First-principles data

Formula & Space group & System & Functional & Remark & Result \\
\hline
La2PbTe & P4/mmm & - & HSE06 & - & calculated E$_{g}$ (with SOC) 0.00 eV \\
Re2Co21B6 & Fm-3m & - & r²SCAN & - & bulk modulus under hydrostatic loading 261 GPa \\
ZnCrO$_{4}$ & #63 & 600 K & r²SCAN & - & a-axis phonon thermal conductivity κ$_{ph}$ 3.2 W m-1 K-1; b-axis lattice thermal conductivity 2.1 W m-1 K-1; phonon thermal conductivity parallel to c 2.0 W m-1 K-1 \\
Rb2NaDyF6 & Fm-3m & - & r²SCAN & - & E$_{f}$ -3.60 eV atom⁻¹ \\
Zn$_{3}$V$_{2}$TeO$_{10}$ & #14 & - & r²SCAN & - & B$_{0}$ 70 GPa \\
Sr2Pt2Sn3 & C2/m & - & r²SCAN & - & unscreened plasma energy of the conduction electrons 3.94 eV; minimum Drude plasma frequency over polarization directions 3.30 eV; energy of the lowest plasmon mode 12.07 eV; plasmonic quality factor −ε$_{1}$/ε$_{2}$ at 633 nm 0.24; percentage of solar radiation absorbed by an opaque slab 41 %; visible light transmittance of a 10 nm film 28 % \\
Zr$_{6}$Zn$_{5}$Ga & #71 & - & r²SCAN & - & E$_{f}$ -0.36 eV atom⁻¹ \\
La$_{2}$Pt$_{4}$AuAl$_{3}$ & #115 & - & r²SCAN & - & Drude plasma frequency 3.81 eV; √⟨v_F²⟩ 5.39 ×10⁵ m/s; figure of merit ρ$_{0λ}$ 19.1 ×10⁻¹⁶ Ω m²; plasma frequency along the direction where it is lowest 3.12 eV; maximum Drude plasma frequency 4.11 eV; best-axis ρλ 16.1 ×10⁻¹⁶ Ω m² \\
SrScPt2Zn2 & P-3m1 & - & r²SCAN & - & Drude plasma frequency 4.66 eV; √⟨v_F²⟩ 4.79 ×10⁵ m/s; figure of merit ρ$_{0λ}$ 12.6 ×10⁻¹⁶ Ω m²; plasma frequency along the direction where it is lowest 2.81 eV; maximum Drude plasma frequency 5.35 eV; best-axis ρλ 10.0 ×10⁻¹⁶ Ω m² \\
TiNiRhIn & I-4m2 & - & r²SCAN & metallic, and in good metals electrons carry most of the heat & Pugh's ductility index (B/G) 3.07; P-wave velocity V$_{P}$ 5.28 km/s; shear sound velocity 2.52 km/s; mean sound velocity v$_{m}$ 2.83 km/s; Debye characteristic temperature 343 K; minimum lattice contribution to the thermal conductivity 0.95 W m-1 K-1 \\
V$_{2}$P & #62 & - & PBEsol+SOC & - & calculated energy gap 0.00 eV \\
Sn (100) (I4$_{1}$/amd)/SiS$_{2}$ (010) (Ibam) junction & - & - & r2SCAN+rVV10 & this method failed a lab check: work of separation & separation work 0.24 J/m^2 \\
Y$_{6}$RuI$_{10}$ & #2 & - & r2SCAN+rVV10 shifted to the HSE06 gap & - & 589 nm refractive index along an indicatrix axis inclined at 4° to a 2.24; 589 nm refractive index along an indicatrix axis inclined at 34° to b 2.69; refractive index n for 589 nm light polarised at 54° to the c axis 2.75 \\
corundum-type Mg4Ta2O9 & P-3c1 & Ta on Mg's site, site 4d at 1/3 2/3 0.31 & DD-RSH-CAM & - & (2+/3+) defect level above the top of the valence band 5.16 eV; (2+/3+) defect level below the bottom of the conduction band 2.71 eV; (+/2+) defect level above the top of the valence band 5.42 eV; (+/2+) defect level below the bottom of the conduction band 2.45 eV; (0/+) defect level above the top of the valence band 6.09 eV; (0/+) defect level below the bottom of the conduction band 1.78 eV \\
Li$_{3}$Tl$_{2}$I$_{5}$ & #12 & - & r2SCAN+rVV10 & - & cell volume per atom 33.3 Å^3/atom \\
InGa5NPBi4 & Pmm2 & on the lattice of InGa5NPSb4 & PBEsol & - & lowest ω$_{opt}$(Γ) (< 0 if imaginary) 20.85 cm-1 \\
Ba$_{3}$InSn$_{8}$ & #156 & - & r²SCAN & - & density of states at the Fermi level 0.33 per eV per atom \\
YMnFeSi$_{2}$ & #119 & - & r²SCAN & - & volume scaling exponent of the magnetic moment 1.32; bulk modulus under hydrostatic loading 107 GPa \\
Ag$_{2}$CdSiTeSe$_{3}$ & #8 & holes & HSE06 with spin–orbit coupling & - & S at carrier concentration 1e+18 cm⁻³ and T = 300 K 605 μV K⁻¹; S at carrier concentration 1e+19 cm⁻³ and T = 300 K 408 μV K⁻¹; S at carrier concentration 1e+20 cm⁻³ and T = 300 K 218 μV K⁻¹; S at carrier concentration 1e+21 cm⁻³ and T = 300 K 52 μV K⁻¹ \\
Rb$_{2}$N$_{2}$F & #12 & shear strain of +1.2% between the [001] and [010] directions & SG4 & - & DOS near E$_{F}$ (about ±0.2 eV) 0.497 states/eV per atom \\
Cs$_{3}$CuMn$_{2}$Cl$_{9}$ & #12 & - & r2SCAN+U+rVV10 & - & principal EFG component V$_{zz}$ at the Cu site -14.1 ×10²¹ V/m²; EFG asymmetry (Cu) 0.01; Cu quadrupolar coupling magnitude 74.8 MHz; highest Cu NQR frequency 37.4 MHz; principal EFG component V$_{zz}$ at the Mn site -2.00 ×10²¹ V/m²; EFG asymmetry (Mn) 0.07 \\
C12H12Br4CuN2 & P-1 & - & HSE06 & - & calculated minimum vertical gap between the valence and conduction bands 3.18 eV \\
Cr$_{2}$CoIr & #139 & - & r²SCAN & - & volume scaling exponent of the magnetic moment 2.10; bulk modulus under hydrostatic loading 153 GPa \\
Sc$_{8}$As$_{3}$SeS$_{4}$ & #166 & Sn$_\text{As}$, 1/6 substitution & r²SCAN & - & DOS near E$_{F}$ (about ±0.4 eV) 0.411 states/eV per atom \\
Rb$_{3}$PaO$_{4}$ & #65 & - & r²SCAN & - & electron effective mass along the c axis 0.65 m_e; m$_{e}$* along a 0.76 m_e; conduction-band effective mass along b 0.85 m_e \\
Ca3Mg2Ag & Cmmm & - & r²SCAN & - & principal EFG component V$_{zz}$ at the Ag site 1.37 ×10²¹ V/m²; EFG asymmetry (Ag) 0.32 \\
FeIrAs$_{6}$ & #12 & - & r²SCAN & - & E$_{f}$ -0.28 eV atom⁻¹ \\
YZnSbO & P4/nmm & at 600 K & r²SCAN & - & frequency below which phonons contribute 50% of κ$_{L}$ in 100 nm grains 75 cm-1; frequency below which phonons contribute 90% of κ$_{L}$ in 100 nm grains 403 cm-1 \\
o-ErMnO$_{3}$ & - & - & r2SCAN+U and HSE06 & - & highest polar LO phonon frequency 709 cm-1 \\
CdMnTeO6 & P312 & (0001) surface & r2SCAN+U & - & valence band maximum below the vacuum level 6.66 eV \\
P$_{2}$Te$_{4}$O$_{13}$ & #14 & - & r2SCAN+rVV10 & - & m* of holes at 24° from the normal to (100) 1.8 m_e; m$_{h}$* along b 2.4 m_e; hole eff. mass (4° from [10$\bar{1}$]) 6.6 m_e \\
RbLi2ScSb2 & P-3m1 & - & r2SCAN+rVV10 & - & ⟨q$_{Bader}$⟩(Rb) 0.73 e; ⟨q$_{Bader}$⟩(Li) 0.85 e; ⟨q$_{Bader}$⟩(Sc) 1.56 e; ⟨q$_{Bader}$⟩(Sb) -1.99 e \\